Ag5Al3 (P3m1) | hybrid DFT (HSE06) | unit cell volume 136.6 Å³ | number of formula units Z 1
Li2PbCl4 (C2/m) | DFT (r2SCAN) | unit cell volume 364.1 Å³ | number of atoms in the cell 14
Ca2Pd4Ga3 (Cmce) | DFT (r2SCAN) | unit cell volume (36 atoms) 645.1 Å³
LiMoTcN3 (P21/m) | DFT (r2SCAN) | unit cell volume (12 atoms) 119.6 Å³
CdI2-type magnesium iodide (P-3m1) | DFT (LDA) | unit cell volume 96.17 Å³ | number of atoms in the cell 3
Ca2MgPd2 (Immm) | DFT (r2SCAN) | unit cell volume 226.4 Å³ | number of formula units Z 2 | volume per atom 22.64 Å³
Li4Mn2As3 (Imm2) | DFT (r2SCAN) | unit cell volume 326.7 Å³ | number of formula units Z 2
RuB (ruthenium monoboride) (I41md) | DFT (r2SCAN) | unit cell volume (8 atoms) 80.96 Å³
tetragonal STO | rigid-ion Morse (force field) (remark: doubtful) | unit cell volume 241.4 Å³ | number of formula units Z 4
Pt3ZnGa2 (P4/mmm) | MACE-MPA-0 (machine-learned potential) | unit cell volume 90.08 Å³ | number of atoms in the cell 6 | volume per atom 15.01 Å³
MgScON (P4/mmm) | DFT (r2SCAN) | unit cell volume (4 atoms) 42.28 Å³
Sr3Sc4O9 (R-3) | DFT (r2SCAN) | unit cell volume (hexagonal axes) 657.0 Å³ | number of atoms in the cell 48 | volume per atom 13.69 Å³
RuPdP (F-43m) | SevenNet-0 (machine-learned potential) | unit cell volume 178.2 Å³ | number of formula units Z 4
Cu2HPS4 (P1) | SevenNet-0 (machine-learned potential) | unit cell volume (Z = 1) 136.8 Å³
Y2AlInO6 (P21/c) | DFT (PBEsol) | unit cell volume 229.2 Å³ | number of formula units Z 2
Ag3AuCu2Sn2 (Amm2) | rSCAN | unit cell volume 278.5 Å³ | number of formula units Z 2
MgB4 (Pnma) | optB88-vdW | unit cell volume 178.6 Å³ | number of formula units Z 4
C8H10Sb2 (P21/c) | r2SCAN+rVV10 | unit cell volume (Z = 2) 396.6 Å³
Ca2Ir4Ga3Ge (P-4m2) | DFT (r2SCAN) | unit cell volume 182.2 Å³ | number of formula units Z 1 | volume per atom 18.22 Å³
CoPt3Al12 (P4/mmm) | DFT (PBEsol) | unit cell volume (Z = 1) 230.9 Å³ | volume per atom 14.43 Å³
KNaCdSe2 (I-4m2) | PET-OMAD-S (machine-learned potential) | unit cell volume (Z = 2) 274.7 Å³
Cd3ZnO4 (I4/mmm) | DFT (r2SCAN) | unit cell volume 196.4 Å³ | number of formula units Z 2
Cd2MgS3 (I-4m2) | PBEsol+D3 | unit cell volume 280.6 Å³ | number of formula units Z 2
ZrSSe (P3m1) | PET-OMAD-S+D3(BJ) (machine-learned potential) | unit cell volume (Z = 1) 64.47 Å³